Q: What does r2SCAN+U give for spinel MnO$_{2}$ (element: Li)?
A: The average Li intercalation voltage is 3.89 V and the Li insertion capacity is 148 mAh/g.